Simulation summary

formula & space group & functional & result & measured \\
\hline
In$_5$PtY & P4/mmm, no. 123 & r²SCAN & ΔE$_{hull}$ 25 meV/atom; E$_{coh}$ 3.66 eV atom⁻¹; DOS(E$_F$) 0.38 per eV per atom; bare electronic specific heat coefficient γ 6.23 mJ/(mol K²); mass per unit volume 8.72 g/cm³; E$_{form}$ (SOC) -0.541 eV atom⁻¹ & - \\
MnAuZn6 & P4/mmm & r²SCAN & ΔE$_{hull}$ 33 meV/atom; E$_{coh}$ 2.04 eV atom⁻¹; DOS(E$_F$) 0.25 per eV per atom; bare electronic specific heat coefficient γ 4.72 mJ/(mol K²); mass per unit volume 9.32 g/cm³; E$_{form}$ (SOC) -0.113 eV atom⁻¹ & - \\
YTaC2 & Pnma & r²SCAN & ΔE$_{hull}$ 33 meV/atom; E$_{coh}$ 7.43 eV atom⁻¹; DOS(E$_F$) 0.24 per eV per atom; bare electronic specific heat coefficient γ 2.28 mJ/(mol K²); mass per unit volume 8.79 g/cm³; E$_{form}$ (SOC) -0.597 eV atom⁻¹ & - \\
MgNiSn$_6$Sr$_2$ & P$\bar{3}$m1, no. 164 & r²SCAN & ΔE$_{hull}$ 129 meV/atom; E$_{coh}$ 3.27 eV atom⁻¹; DOS(E$_F$) 0.55 per eV per atom; bare electronic specific heat coefficient γ 12.9 mJ/(mol K²); mass per unit volume 6.01 g/cm³; E$_{form}$ (SOC) -0.315 eV atom⁻¹ & - \\
GdPtSi & I4$_1$md, no. 109 & r²SCAN & ΔE$_{hull}$ 0.0 meV/atom; E$_{coh}$ 6.02 eV atom⁻¹; DOS(E$_F$) 0.52 per eV per atom; bare electronic specific heat coefficient γ 3.69 mJ/(mol K²); mass per unit volume 10.32 g/cm³; E$_{form}$ (SOC) -1.225 eV atom⁻¹ & - \\
Au$_2$PtSn$_6$ & P$\bar{3}$1m, no. 162 & r²SCAN & ΔE$_{hull}$ 56 meV/atom; E$_{coh}$ 3.72 eV atom⁻¹; DOS(E$_F$) 0.39 per eV per atom; bare electronic specific heat coefficient γ 8.19 mJ/(mol K²); mass per unit volume 9.51 g/cm³; E$_{form}$ (SOC) -0.162 eV atom⁻¹ & - \\
Ni2InGa & P4/mmm & r²SCAN & ΔE$_{hull}$ 74 meV/atom; E$_{coh}$ 3.88 eV atom⁻¹; DOS(E$_F$) 0.42 per eV per atom; bare electronic specific heat coefficient γ 4.00 mJ/(mol K²); mass per unit volume 9.25 g/cm³ & - \\
Ba$_2$GaIn$_4$Zn$_3$ & P$\bar{4}$m2, no. 115 & r²SCAN & ΔE$_{hull}$ 38 meV/atom; E$_{coh}$ 2.52 eV atom⁻¹; DOS(E$_F$) 0.34 per eV per atom; bare electronic specific heat coefficient γ 8.1 mJ/(mol K²); mass per unit volume 6.48 g/cm³ & - \\
CaP$_2$U & R$\bar{3}$m, no. 166 & r²SCAN & ΔE$_{hull}$ 0.0 meV/atom; E$_{coh}$ 4.94 eV atom⁻¹; DOS(E$_F$) 0.56 per eV per atom; bare electronic specific heat coefficient γ 5.28 mJ/(mol K²); mass per unit volume 5.86 g/cm³; E$_{form}$ (SOC) -1.375 eV atom⁻¹ & - \\
Y3In2Al4 & C2/m & r²SCAN & ΔE$_{hull}$ 50 meV/atom; E$_{coh}$ 4.04 eV atom⁻¹; DOS(E$_F$) 0.35 per eV per atom; bare electronic specific heat coefficient γ 7.47 mJ/(mol K²); mass per unit volume 5.00 g/cm³ & - \\
CGaNbTa & P$\bar{3}$m1, no. 164 & r²SCAN & ΔE$_{hull}$ 11 meV/atom; E$_{coh}$ 6.80 eV atom⁻¹; DOS(E$_F$) 0.39 per eV per atom; bare electronic specific heat coefficient γ 3.68 mJ/(mol K²); mass per unit volume 10.32 g/cm³; E$_{form}$ (SOC) -0.593 eV atom⁻¹ & - \\
CoTaTe$_5$ & Cmcm, no. 63 & r2SCAN+rVV10 & ΔE$_{hull}$ 25 meV/atom; E$_{coh}$ 3.95 eV atom⁻¹; DOS(E$_F$) 0.40 per eV per atom; bare electronic specific heat coefficient γ 6.58 mJ/(mol K²); mass per unit volume 8.01 g/cm³; E$_{form}$ (SOC) -0.255 eV atom⁻¹ & - \\
AuBiPd$_4$ & C2/m, no. 12 & r²SCAN & ΔE$_{hull}$ 34 meV/atom; E$_{coh}$ 3.86 eV atom⁻¹; DOS(E$_F$) 0.41 per eV per atom; bare electronic specific heat coefficient γ 5.82 mJ/(mol K²); mass per unit volume 13.62 g/cm³; E$_{form}$ (SOC) -0.134 eV atom⁻¹ & - \\
Ge$_2$Mn$_3$ & R$\bar{3}$m, no. 166 & r²SCAN & ΔE$_{hull}$ 64 meV/atom; E$_{coh}$ 3.61 eV atom⁻¹; DOS(E$_F$) 0.41 per eV per atom; bare electronic specific heat coefficient γ 4.80 mJ/(mol K²); mass per unit volume 6.83 g/cm³ & - \\
Ba2Cu2In & C2/c & r²SCAN & ΔE$_{hull}$ 91 meV/atom; E$_{coh}$ 3.02 eV atom⁻¹; DOS(E$_F$) 0.65 per eV per atom; bare electronic specific heat coefficient γ 7.70 mJ/(mol K²); mass per unit volume 6.07 g/cm³ & - \\
Ga$_3$Ti$_2$V & Immm, no. 71 & r²SCAN & ΔE$_{hull}$ 60 meV/atom; E$_{coh}$ 4.16 eV atom⁻¹; DOS(E$_F$) 0.50 per eV per atom; bare electronic specific heat coefficient γ 7.02 mJ/(mol K²); mass per unit volume 6.28 g/cm³ & - \\
GaMnPd$_3$ & C2/c, no. 15 & r²SCAN & ΔE$_{hull}$ 54 meV/atom; E$_{coh}$ 4.22 eV atom⁻¹; DOS(E$_F$) 0.33 per eV per atom; bare electronic specific heat coefficient γ 3.95 mJ/(mol K²); mass per unit volume 10.04 g/cm³ & - \\
Ni$_6$PtSb & Fm$\bar{3}$m, no. 225 & r²SCAN & ΔE$_{hull}$ 44 meV/atom; E$_{coh}$ 4.60 eV atom⁻¹; DOS(E$_F$) 0.80 per eV per atom; bare electronic specific heat coefficient γ 14.96 mJ/(mol K²); mass per unit volume 11.31 g/cm³; E$_{form}$ (SOC) -0.075 eV atom⁻¹ & - \\
AuNi$_4$Se$_8$ & F$\bar{4}$3m, no. 216 & r²SCAN & ΔE$_{hull}$ 45 meV/atom; E$_{coh}$ 3.51 eV atom⁻¹; DOS(E$_F$) 0.63 per eV per atom; bare electronic specific heat coefficient γ 19.2 mJ/(mol K²); mass per unit volume 6.76 g/cm³; E$_{form}$ (SOC) -0.264 eV atom⁻¹ & - \\
La3CoGe2 & Pnma & r²SCAN & ΔE$_{hull}$ 62 meV/atom; E$_{coh}$ 4.75 eV atom⁻¹; DOS(E$_F$) 0.42 per eV per atom; bare electronic specific heat coefficient γ 5.94 mJ/(mol K²); mass per unit volume 6.55 g/cm³ & - \\
Hf2Ta2Ir & I4/mmm & r²SCAN & ΔE$_{hull}$ 81 meV/atom; E$_{coh}$ 7.57 eV atom⁻¹; DOS(E$_F$) 0.91 per eV per atom; bare electronic specific heat coefficient γ 10.75 mJ/(mol K²); mass per unit volume 16.49 g/cm³; E$_{form}$ (SOC) -0.416 eV atom⁻¹ & - \\
BNb & Pnma, no. 62 & r²SCAN & ΔE$_{hull}$ 5 meV/atom; E$_{coh}$ 7.16 eV atom⁻¹; DOS(E$_F$) 0.20 per eV per atom; bare electronic specific heat coefficient γ 0.96 mJ/(mol K²); mass per unit volume 7.53 g/cm³ & BNb (Cmcm): Sommerfeld coefficient 1.39 mJ/(mol K²) (traces of Nb3B2), density 7.5 g/cm³ \\
NiS$_4$V$_2$ & Fd$\bar{3}$m, no. 227 & r²SCAN & ΔE$_{hull}$ 35 meV/atom; E$_{coh}$ 4.68 eV atom⁻¹; DOS(E$_F$) 0.80 per eV per atom; bare electronic specific heat coefficient γ 13.23 mJ/(mol K²); mass per unit volume 4.11 g/cm³ & - \\
Pu2Ni4GaSi3 & P-4m2 & r²SCAN & ΔE$_{hull}$ 0.0 meV/atom; E$_{coh}$ 4.88 eV atom⁻¹; DOS(E$_F$) 0.91 per eV per atom; bare electronic specific heat coefficient γ 21.6 mJ/(mol K²); mass per unit volume 9.59 g/cm³; E$_{form}$ (SOC) -0.695 eV atom⁻¹ & - \\